Computed values

LaNiRhSbP in P4/nmm, no. 129 by r2SCAN -> quadrupole coupling size (Sb) 295 MHz, highest NQR line (Sb) 88.5 MHz, field gradient Vzz (P) -1.20 ×10²¹ V/m², field gradient's asymmetry (P) 0.00